Calculations on the (001) surface of B4BaPt4 (#87) (5.3 Å thin film) with PET-OMat-S (machine-learned potential) yield a surface energy of 1.14 J/m2.
With r2SCAN meta-GGA, we obtain for the (0001) surface of MoN2Ta (#187) a surface energy of 1.42 J/m2.
Calculations on the (010) surface of BiAlSe3 (Ama2) with r²SCAN+rVV10 yield a surface energy of 0.10 J/m2.
With DFT (PBEsol), we obtain for the (100) surface of Si2WZr2 (#127) (6.7 Å thin film) a surface energy of 2.76 J/m2.
Calculations on the (10-2) surface of KTa2Se4 (Pm) with DFT (PBEsol) yield a surface energy of 0.26 J/m2.
Calculations on the (001) surface of BaHgRbSb (#129) with r2SCAN meta-GGA yield a surface energy of 0.32 J/m2.
Calculations on the (11-20) surface of ordered Mg0.5Cd0.5S (#160) (10.2 Å thin film) with DFT (PBEsol) yield a surface energy of 0.53 J/m2.
With r²SCAN+rVV10, we obtain for the (010) surface of F6NO2Ta (#65) a surface energy of 0.16 J/m2.